{"formula": "BaCd2Cl6", "sg": "P-31m", "xc": "r2SCAN+rVV10", "unit cell volume [Å³]": 261.4, "number of atoms in the cell": 9, "volume per atom [Å³]": 29.04}
{"formula": "Na2LiSbS4", "sg": "P-42m", "xc": "PET-OMat-S (machine-learned potential)", "volume of the unit cell (Z = 1) [Å³]": 299.4}
{"formula": "NbCdI4", "sg": "C2/m", "xc": "r2SCAN+D3(BJ)", "unit cell volume [Å³]": 405.1, "number of atoms in the cell": 12}
{"formula": "tetragonal WSi2", "sg": "I4/mmm", "xc": "SCAN", "volume of the conventional unit cell (Z = 2) [Å³]": 79.64, "volume per atom [Å³]": 13.27}
{"formula": "Pd2CuZn2Al", "sg": "Pmc21", "xc": "r²SCAN", "unit-cell volume (12 atoms) [Å³]": 163.3}
{"formula": "InGeTe3", "sg": "P-31m", "xc": "rVV10", "conventional cell volume [Å³]": 329.8, "number of formula units Z": 2}
{"formula": "CsCoTiO4", "sg": "Cm", "xc": "PBE+U", "cell volume V [Å³]": 549.9, "number of atoms in the cell": 28}
{"formula": "Ni2MnAl", "sg": "Fm-3m", "xc": "GGA-PBEsol", "unit cell volume [Å³]": 186.5, "number of formula units Z": 4}
{"formula": "zinc-blende SiSn", "xc": "GGA-PBE", "unit-cell volume [Å³]": 223.4, "number of formula units Z": 4}
{"formula": "Ti2Ru3Ga", "sg": "P4/mmm", "xc": "r²SCAN", "volume of the conventional unit cell (Z = 1) [Å³]": 84.54}
{"formula": "rutile-type NiF2", "xc": "revPBE+D3", "remark": "D3 may have made this false", "unit cell volume [Å³]": 69.06, "number of atoms in the cell": 6}
{"formula": "Sc5IrPt4", "sg": "P4/mmm", "xc": "r²SCAN", "cell volume [Å³]": 174.9, "number of atoms in the cell": 10}
{"formula": "NbSn2S6", "sg": "C2/m", "xc": "r2SCAN+D3(BJ)", "unit-cell volume (Z = 2) [Å³]": 399.3, "volume per atom [Å³]": 22.19}
{"formula": "Sc2SnSe4", "sg": "Pnma", "xc": "r2SCAN+rVV10", "conventional cell volume [Å³]": 677.9, "number of atoms in the cell": 28}
{"formula": "ZrTeS4", "sg": "P2/m", "xc": "rev-vdW-DF2", "cell volume V [Å³]": 141.4, "number of atoms in the cell": 6, "volume per atom [Å³]": 23.57}
{"formula": "TiAl2Ge", "sg": "Pmma", "xc": "r²SCAN", "unit cell volume (8 atoms) [Å³]": 127.2}